Calculated properties

At the PBEsol+DMFT at 600 K with a fixed double counting level, Al2 Mn1 O2 Ru3 Zr6 [#99] shows a magnetic-ion PDOS normalized to the total DOS at the poorer DMFT gap edge (0 when the gap is absent or determined by a wide band) of 0.00 %.

According to PBEsol+DMFT at 600 K, N3 O1 Ti3 [#217] has a magnetic-ion PDOS normalized to the total DOS at the poorer DMFT gap edge (0 when the gap is absent or determined by a wide band) of 0.00 %.